- Pb3BiNiNb3O13 (space group P1): r2SCAN net magnetisation 0.00 μB per formula unit
- YAsS (space group P4/nmm): r2SCAN magnetic moment 0.00 μB per formula unit
- La5CoGe3 (space group P6_3/mcm): r2SCAN magnetic moment 0.00 μB per formula unit
- LiNbO3-type FeScO3 (space group R3c): r²SCAN+U magnetic moment per formula unit 0.00 μB
- K4MoCO6 (space group C2): PBEsol (remark: another spin order may be lower) total spin moment 2.00 μB/formula unit
- Zn5SeS4 (space group I-4): r²SCAN+rVV10 net magnetic moment 0.00 μB per formula unit
- SrTa44B90 (space group C2/m): r2SCAN magnetic moment per formula unit 0.00 μB
- MgYLuNi9 (space group R3m): r2SCAN (remark: doubtful; another spin order may be lower) magnetic moment 2.85 μB per formula unit
- SnV6O12 (space group R-3): r2SCAN (remark: the magnetic order is undecided) magnetic moment 10.00 μB/formula unit
- FeCd2 (space group Cmcm): rMS-RPBEl (remark: another spin order may be lower) total magnetic moment 2.66 μB/formula unit
- Na2H(OH) (space group Cm): r2SCAN total magnetic moment per formula unit 0.00 μB
- MnPbTeO6 (space group P312): revTPSS (remark: not the ground state) net moment 3.01 μB/formula unit
- Ca3Mo2Si3O12 (space group Ia-3d): r²SCAN+U magnetic moment 0.00 μB per formula unit
- Li2Mn3VO8 (space group Cmc2_1): PBE+U (remark: another spin order may be lower) total magnetic moment 12.00 μB/formula unit
- Cd3MnS3Se (space group Amm2): r²SCANh (remark: another spin order may be lower) magnetic moment per formula unit 5.00 μB
- cubic SRO (space group Pm-3m): PBEsol (remark: not the ground state) total magnetic moment per formula unit 1.87 μB